First-principles data

At the SevenNet-0+D3(BJ) (machine-learned potential) level, rhombohedral InS (indium monosulfide) [R3m, no. 160] shows a cell volume V (hexagonal axes) of 312.3 Å³ and a number of atoms in the cell of 12.

At the PET-OMAD-S (machine-learned potential) level, trigonal ordered Cd0.5Zn0.5S [P3m1, no. 156] shows a volume of the conventional unit cell of 87.59 Å³, a number of atoms in the cell of 4 and a volume per atom of 21.90 Å³.

At the r2SCAN+rVV10 level, orthorhombic Rb2TlIrCl6 [Pmmn, no. 59] shows a volume of the unit cell of 586.8 Å³ and a number of atoms in the cell of 20.

At the PBE+D3(BJ) level, TiSTe [P63mc] shows a unit cell volume (Z = 2) of 133.9 Å³.

According to HSE06, GaAlS3 [Pnma] has a unit-cell volume (20 atoms) of 419.6 Å³.

According to PBEsol, monoclinic Mg2Y3Lu [C2, no. 5] has a unit cell volume (Z = 2) of 332.2 Å³.

At the r²SCAN level, TiNiSi [C2/m] shows a conventional cell volume of 157.6 Å³, a number of formula units Z of 4 and a volume per atom of 13.13 Å³.

According to r²SCAN, orthorhombic Cu5ZnGa2 [Pmm2, no. 25] has a volume of the unit cell (8 atoms) of 99.68 Å³.